DFT results

Ba₄In₂Te₂Se₅ in P4/mbm, No. 127, Ni at the In position by r2SCAN+rVV10 with HSE06 band edges => (+1/0) level relative to the valence band maximum 0.18 eV, (+1/0) level's depth below the conduction band minimum 2.48 eV, (0/-1) level relative to the valence band maximum 0.84 eV, (0/-1) level's depth below the conduction band minimum 1.83 eV, (-1/-2) level relative to the valence band maximum 2.18 eV, (-1/-2) level's depth below the conduction band minimum 0.48 eV
Ag2ZnSiSe4 in I-4, Li on Zn's site by r2SCAN with HSE06 band edges => (0/-1) level relative to the valence band maximum 0.18 eV, (0/-1) level's depth below the conduction band minimum 1.79 eV
SrBi₂O₆ in P-31m, No. 162, antisite Sr on the Bi sublattice by r2SCAN with HSE06 band edges (remark: further charges may be stable) => (-2/-3) level relative to the valence band maximum 2.56 eV, (-2/-3) level's depth below the conduction band minimum 0.21 eV
m-zirconium dioxide, defect pair of Mg at the Zr position and Si at the Zr position by r²SCAN (remark: the host may rearrange around Mg_Zr–Si_Zr(+1); a lower state of Mg_Zr–Si_Zr(+1) may be missing; the host may rearrange around Mg_Zr–Si_Zr(0)) => (+1/0) level relative to the valence band maximum 0.14 eV
NaNdTiO4 in P4/nmm, Nd on Na's site by DD-RSH-CAM (remark: further charges may be stable; The perfect crystal gains by a distortion that a defect or a carrier set off in another calculation, so it is probably unstable at 0 K, and these numbers are for the undistorted form; 4f levels left out) => (+2/+1) level relative to the valence band maximum 5.07 eV
rubidium molybdenyl iodate (RbMoO₃(IO₃)) in Pna2₁, No. 33, H in an interstitial position by HSE06 => (+1/0) level relative to the valence band maximum 2.67 eV, (+1/0) level's depth below the conduction band minimum 1.09 eV
amorphous Si₀.₄N₀.₄O₀.₂, Pd at the Si position, mean of the individual site values by r²SCAN (remark: the same calculation in HSE06 failed its lab check in oxides; a learned potential made the glass) => (0/-1) level relative to the valence band maximum 0.66 eV, (-1/-2) level relative to the valence band maximum 1.61 eV
AgGaP₂Se₆ in P-31c, No. 163, As at the Se position by r2SCAN+rVV10 with HSE06 band edges => (0/-1) level relative to the valence band maximum 0.84 eV, (0/-1) level's depth below the conduction band minimum 0.52 eV
Si₂Se in Cmcm, No. 63, As at the Se position by HSE06 => (0/-1) level relative to the valence band maximum 0.45 eV, (0/-1) level's depth below the conduction band minimum 0.05 eV
Na4PbO4 in P-1, N on O's site, site 2i at 0.34 0.35 0.97 by r2SCAN with HSE06 band edges => (+2/+1) level relative to the valence band maximum 1.03 eV, (+2/+1) level's depth below the conduction band minimum 1.78 eV, (+1/0) level relative to the valence band maximum 1.67 eV, (+1/0) level's depth below the conduction band minimum 1.15 eV
α-quartz germania, defect pair of the Ge vacancy and H in an interstitial position by PBE0 (remark: v_Ge–H_i(+1) can rearrange into a lower defect; v_Ge–H_i can rearrange into a lower defect) => (+1/0) level relative to the valence band maximum 2.68 eV
silver hexaselenohypodiphosphate (Ag₂PSe₃) in P2₁2₁2₁, No. 19, O at the Se position, at (0.24, 0.2, 0.79), Wyckoff 4a by r2SCAN with HSE06 band edges => (0/-2) level relative to the valence band maximum 1.40 eV, (0/-2) level's depth below the conduction band minimum 0.48 eV
Ga₅P₃Se₃ in Pmm2, No. 25, N at the Se position, 2h site at (0.5, 0.34, 0.73) by HSE06 (remark: further charges may be stable) => (+1/0) level relative to the valence band maximum 0.21 eV, (+1/0) level's depth below the conduction band minimum 1.38 eV, (0/-1) level relative to the valence band maximum 0.37 eV, (0/-1) level's depth below the conduction band minimum 1.22 eV
Ba₂Si₅N₈ in Pmn2₁, No. 31, C at the N position, at (0, 0.58, 0.1), Wyckoff 2a by HSE06 (remark: further charges may be stable) => (0/-1) level relative to the valence band maximum 1.28 eV, (0/-1) level's depth below the conduction band minimum 2.85 eV
Sr₂O(CN₂) in R-3m, No. 166, N vacancy by HSE06 (remark: further charges may be stable) => (+1/0) level relative to the valence band maximum 4.03 eV, (+1/0) level's depth below the conduction band minimum 0.89 eV, (0/-1) level relative to the valence band maximum 4.52 eV, (0/-1) level's depth below the conduction band minimum 0.39 eV
BiTa7O19 in P-6c2, interstitial H by HSE06 => (+1/-1) level relative to the valence band maximum 3.74 eV, (+1/-1) level's depth below the conduction band minimum 0.67 eV